Calculated properties

According to HSE06, Ni2FeSnO6 (R3) has a calculated bandgap of 0.00 eV.
According to r²SCAN, amorphous Si56N44 (at.%, 2.440 g/cm3) (remark: a learned potential made the glass) has an εs of 10.397.
According to r²SCAN, Ti5MnFe4 (P4/mmm) has a hydrostatic bulk modulus of 182 GPa.
At the N12 level, In6PAs2Sb3 (Cm) shows a volume of 30.8 A^3/atom.
According to r2SCAN+rVV10, BiPaCl2F6 (Pmmn) has a principal component of the electric field gradient at the chlorine site of 16.8 ×10²¹ V/m², an asymmetry parameter of the electric field gradient at Cl of 0.14, an absolute value of the nuclear quadrupole coupling constant of chlorine of 33.1 MHz and a frequency of the uppermost Cl NQR line of 16.6 MHz.
According to r2SCAN+rVV10 shifted to the HSE06 gap, ScY2Cs3Se6 (C2/m) has a calculated absorption onset energy minus bandgap of 0.80 eV, a photon energy at which the direct absorption coefficient reaches 10 μm⁻¹ of 3.38 eV, an absorption coefficient at 589 nm from direct transitions of 0.00 per μm and an ideal solar cell efficiency η (thickness L = 0.5 μm, direct absorption) of 1.9 %.
According to r2SCAN+U, Mn2P5O15 (P2/c) has a calculated bandgap of 0.00 eV.
At the HSE06 level, BaCaIrAgN (Imma) shows a density of states within about 0.2 eV of the Fermi energy of 0.372 states/eV per atom.
According to HSE06, PbHgGdLi (F-43m) has a calculated bandgap of 0.00 eV.
According to r2SCAN+U, CsV(SO4)2 (P-3) has a distance to the convex hull of 0.0 meV/atom and a density of 3.40 g/cm³.
According to r²SCAN, AlGa2AgY (I-4m2) has a real part of the dielectric constant at a wavelength of 633 nm of -0.40 and a dielectric loss factor ε″ at 633 nm wavelength of 22.
According to r²SCAN, Tm2ZnS4 (Pnma) has a highest infrared-active longitudinal optical mode frequency of 372 1/cm.
According to r²SCAN, ZrAgAl2 (P4/mmm) has a R(450 nm) of 49 %, a R(550 nm) of 44 %, a R(633 nm) of 43 % and a R(650 nm) of 44 %.
According to r²SCAN, Zn6Ca5 (Cmmm) has a L* (CIELAB colour) of 88, a redness (a*) of 1, a colour coordinate b* of 3 and a C* (CIELAB color) of 3.
At the r²SCAN level, Nb4CuC3Bi (P3m1) shows a density of 8.83 g/cm³, an energy relative to competing phases of 159 meV/atom, a cohesive energy of 6.45 eV per atom and a DOS at EF of 0.59 per eV per atom.
According to HSE06+BSE, AsNO (Cc) (on the lattice of PNO) has a ground-state direct-exciton binding energy of 0.683 eV, an optical gap (lowest bright exciton) of 4.560 eV and a n_BSE(589 nm) of 2.111.
According to r2SCAN+rVV10, hole self-trapping in Ba2GeSb4S10 (P4_2/mbc) (remark: no self-trapped carrier was found) has a self-trapping energy EST of 0.00 eV.
According to r2SCAN with HSE06 band edges, an O vacancy in Ca4AsPO (I4mm) (remark: further charges may be stable) has a ZPL position for hole capture by a center of charge 0 of 1.42 eV, a dFC (hole capture, initial charge state 0) of 0.34 eV, a ⟨ħω⟩ (h⁺ capture, initial q = 0) of 39 meV, a lower bound to the Huang-Rhys S factor for hole capture at a centre in charge state 0 of 8.7, a classical hole capture barrier from the configuration coordinate diagram (initial charge 0) of 0.86 eV and a peak emission energy Eem for hole capture at charge 0 (if radiative) of 1.08 eV.
According to r²SCAN, Al2GaAu8 (C2/m) has a 5d-projected electron count per Au site in the occupied bands of 9.7, a band center ε_5d − EF of occupied Au states of -5.00 eV, a 4s-projected electron count per Ga site in the occupied bands of 1.4, a band center ε_4s − EF of occupied Ga states of -6.69 eV, a 4p-projected electron count per Ga site in the occupied bands of 2.4 and a band center ε_4p − EF of occupied Ga states of -4.21 eV.
At the r²SCAN level, Ag6TeS6 (R-3m) (remark: without LO-TO splitting) shows a top zone-centre optical mode of 318 1/cm.
According to HSE06 + spin-orbit coupling, n-type carriers in Zn2Ba2Sb2O (P6_3/mmc) has a Seebeck coefficient at 900 K and a carrier concentration of 1e+18 cm⁻³ of -562 uV/K, a Seebeck coefficient at 900 K and a carrier concentration of 1e+19 cm⁻³ of -419 uV/K, a Seebeck coefficient at 900 K and a carrier concentration of 1e+20 cm⁻³ of -228 uV/K and a Seebeck coefficient at 900 K and a carrier concentration of 1e+21 cm⁻³ of -80 uV/K.
At the r²SCAN level, YSc2Pd3 (P4/mmm) (-0.8% biaxial strain in the (001) plane) shows a lattice constant a of 3.317 Å, a unit-cell edge length c of 10.30 Å, a density of 7.302 g/cm³, an average distance from each atom to its closest neighbor of 2.859 Å, a minimum distance from Pd to its nearest neighbors of 2.809 Å and a longest Pd bond length in the first coordination shell of 3.317 Å.
At the r2SCAN+U level, CeBa2SbO6 (C2/m) shows a 5s-projected electron count per Sb site in the occupied bands of 0.7, a centre of gravity of the occupied Sb 5s states with respect to the top of the valence band of -9.91 eV, a 5p-projected electron count per Sb site in the occupied bands of 1.1, a centre of gravity of the occupied Sb 5p states with respect to the top of the valence band of -6.76 eV, a 2p-projected electron count per O site in the occupied bands of 5.0 and a centre of gravity of the occupied O 2p states with respect to the top of the valence band of -4.52 eV.
At the optB88-vdW level, Zr2ScAg (Pmm2) (on the lattice of MgScZr2) shows a density of states within about 0.2 eV of the Fermi energy of 1.403 states/eV per atom and an avg. Fermi velocity vF of 2.105 10⁵ m/s.
According to vdW-DF2, a (0001)-oriented surface of Cu2Ag7 (R-3) (13.6 Å film) has a vacuum work function of 4.62 eV.
According to r2SCAN+rVV10, AmBa2S6 (P4_2/nmc) has a formation energy of -1.69 eV per atom.
According to HSE06, a (10-11)-oriented surface of TiMn2O6 (P-31m) (terminated by O over O and Mn, from the bulk band edges) has a surface ionisation energy of 8.36 eV.
At the vdW-DF3-opt1 level, PdSr2O4 (Cmmm) shows a me* of 1.63 m₀.
According to GGA-PBEsol, InGaS3 (P61) (at 3 GPa) (remark: doubtful: two programs disagree under PBEsol) has a directionally averaged hole effective mass (harmonic mean) of 1.369 m₀.
According to r2SCAN+rVV10, ZrCl3 (C2/m) has an E_exf per unit area of 12.1 meV/Å^2, an energy per atom required to isolate a layer from the bulk of 50 meV/atom, a single-layer ionization energy (IE) of 4.98 eV and a monolayer EA of 4.33 eV.
According to r²SCAN, CuGe (P63/mmc) has a real part of the dielectric constant at a wavelength of 633 nm of -33 and a dielectric loss factor ε″ at 633 nm wavelength of 25.
According to r²SCAN, Te substituting for S in AgPS (Pnma) (1 in 8) has a substitution energy of 0.87 eV.